DFT results

PBE0 predicts that a Na(i)-Zr(Si) pair in α-quartz silicon dioxide in P3221, trigonal (remark: the host may rearrange around Zr_Si–Na_i(-1); the host may rearrange around Na_i(-1)) has an association energy (Zr(Si)^× + Na(i)′ ⇌ (Zr(Si)–Na(i))′, positive means attraction) of 1.11 eV.
hybrid DFT (HSE06) predicts that a S(N)-C(N) pair in wurtzite gallium(III) nitride in P63mc, hexagonal (remark: the host may rearrange around C_N(+3)) has an association energy (E_F at the VBM, positive means attraction) of -0.13 eV.
hybrid DFT (HSE06) gives a Mg(Zr)-Ca(Zr) pair in monoclinic zirconium dioxide (remark: the host may rearrange around Ca_Zr–Mg_Zr(-2)) an association energy (Ca(Zr)′′ + Mg(Zr)^× ⇌ (Ca(Zr)–Mg(Zr))′′, positive means attraction) of 0.78 eV.
DFT (r2SCAN) predicts that a H(i)-C(Si) pair in zinc-blende SiGe (ordered mixed crystal) (remark: C_Si–H_i(+1) can rearrange into a lower defect; C_Si–H_i can rearrange into a lower defect; C_Si(0) can rearrange into a lower defect) has an association energy (C(Si)^× + H(i)^• ⇌ (C(Si)–H(i))^•, positive means attraction) of 0.86 eV.
hybrid DFT (HSE06) gives a F(i)-N(O) pair in InGaZnO4 (IGZO) in P2/m, monoclinic (ordered mixed crystal) (remark: N_O–F_i can rearrange into a lower defect; F_i can rearrange into a lower defect) an association energy (N(O)^× + F(i)′ ⇌ (N(O)–F(i))′, positive means attraction) of -0.05 eV and an association energy (N(O)′ + F(i)′ ⇌ (N(O)–F(i))′′, positive means attraction) of -0.43 eV.
hybrid DFT (HSE06) gives a Ge(Si)-B(Si) pair in 4H-silicon carbide in P63mc, hexagonal an association energy (E_F at the VBM, positive means attraction) of 0.07 eV, an association energy (E_F at midgap, positive means attraction) of 0.05 eV, an association energy (E_F at the CBM, positive means attraction) of 0.05 eV and an association energy (neutral pair from neutral constituents, positive means attraction) of 0.07 eV.
hybrid DFT (HSE06) gives a V(Al)-Mg(Al) pair in theta-aluminum oxide (remark: Mg_Al–v_Al(-3) may not be converged; Mg_Al–v_Al can rearrange into a lower defect) an association energy (Mg(Al)′ + V(Al)′′ ⇌ (Mg(Al)–V(Al))′′′, positive means attraction) of -0.54 eV.
DFT (r2SCAN) predicts that Si on Ga's site next to interstitial O in β-Ga2O3 in C2/m has an association energy (Si(Ga)^• + O(i)^× ⇌ (Si(Ga)–O(i))^•, positive means attraction) of 0.13 eV and an association energy (Si(Ga)^• + O(i)′′ ⇌ (Si(Ga)–O(i))′, positive means attraction) of 1.01 eV.